HSE06 gives cubic Be$_{3}$ZnSe$_{4}$ [P$\bar{4}$3m] (at p = 8 GPa) a computed band gap of 3.4 eV.
r2SCAN predicts that FeCo2Ir [P4/mmm] has a mean interband ε2 from 800 to 2500 nm of 32.
r2SCAN predicts that tetragonal Y$_{2}$Hf$_{2}$O$_{5}$Se$_{2}$ [I4/mmm] has a bulk over shear modulus of 2.17, a longitudinal sound speed of 5.42 km/s, a transverse sound speed of 2.90 km/s, a mean sound speed of 3.23 km/s, a Debye temperature of 373 K and a minimum lattice thermal conductivity of 0.94 W/(m K).
HSE06 predicts that a (010) slab of monoclinic LuWO$_{4}$ [P2/c] (2 O termination above Lu, from the bulk band edges) has a surface ionization energy of 5.4 eV.
r2SCAN gives Bi2ZnRhO6 [R3] an energy of formation of -1.2 eV/atom.
PBEsol+D3 gives InGa3Al2Sb6 [C2] a computed widest gap near the Fermi level of 0.361 eV and a computed gap between filled and empty levels of 0.361 eV.
r2SCAN gives triclinic C$_{7}$H$_{7}$Cl$_{2}$CuN$_{7}$ [P$\bar{1}$] a largest spin moment on one atom of 0.596 μB.
HSE06 + spin-orbit coupling gives the GaN/AlGaN (87.5% Al) heterojunction grown on Al$_{0.1875}$Ga$_{0.8125}$N(0001) an electron barrier from the first layer into the second of 1.12 eV, a computed first layer's gap of 3.25 eV and a computed second layer's gap of 4.90 eV.
r2SCAN predicts that the (211) surface of K3BaNb4O12 [Im-3m] has a surface energy of 1.0 J/m2.
r²SCAN+rVV10 gives hexagonal Sr$_{2}$CuAuSb$_{2}$ [P$\bar{6}$m2] a colour CIELAB (L*) of 77, a colour CIELAB (a*) of -2, a colour CIELAB (b*) of 3 and a colour CIELAB (C*) of 4.
HSE06 + spin-orbit coupling gives Ti2TeSe6 [C2/m] a undoped carriers of each sign (300 K) of 1.6e+16 per cm³, a undoped carriers of each sign (600 K) of 2.2e+18 per cm³ and a undoped carriers of each sign (900 K) of 1.6e+19 per cm³.
r2SCAN predicts that La4Cu3O4S4 [I-42m] has a field gradient Vzz (La) of 7.12 ×10²¹ V/m², a field gradient's asymmetry (La) of 0.20, a quadrupole coupling size (La) of 35.5 MHz, a highest NQR line (La) of 7.57 MHz, a field gradient Vzz (S) of -5.08 ×10²¹ V/m² and a field gradient's asymmetry (S) of 0.58.
r²SCAN+rVV10 gives non-crystalline S-Ga (26 at.% Ga, balance S) (remark: a learned potential made the glass) a harmonic heat capacity (500 K) of 0.569 J/(g K) and a harmonic heat capacity (600 K) of 0.577 J/(g K).
r²SCAN with HSE06 band edges gives substitutional Al on the Zr site (AlZr) in triclinic HfZr$_{3}$O$_{8}$ [P1] (1a (0.53, 1.0, 0.5), allowed μ$_{i}$ giving the lowest defect ΔH$_{f}$) a formation energy with Fermi level at valence band top (charge +1) of 1.34 eV, a formation energy with Fermi level at valence band top (charge 0) of 2.66 eV and a formation energy with Fermi level at valence band top (charge -1) of 3.80 eV.
r²SCAN + spin-orbit coupling gives electrons in the conduction band of monoclinic ZrGe$_{2}$F$_{8}$ [C2/m] a Seebeck coefficient at 600 K (doping 1e+18 per cm³) of -775 μV/K, a Seebeck coefficient at 600 K (doping 1e+19 per cm³) of -577 μV/K, a Seebeck coefficient at 600 K (doping 1e+20 per cm³) of -378 μV/K and a Seebeck coefficient at 600 K (doping 1e+21 per cm³) of -181 μV/K.
r²SCAN shifted to the HSE06 gap predicts that monoclinic Mg$_{2}$ZnO$_{3}$ [Cc] has an onset of direct absorption at 1 per μm of 4.20 eV, a computed onset above band gap of 0.05 eV, an onset of direct absorption at 10 per μm of 4.83 eV, a direct absorption at 589 nm of 0.00 per μm and an efficiency of an ideal solar cell 0.5 μm thick by direct absorption of 0.0 %.